DFT results

With DFT-PBEsol, we obtain for Li$_2$AcBS$_4$ (I$\bar{4}$2m, tetragonal) a volume of the unit cell (Z = 2) of 293.8 Å³.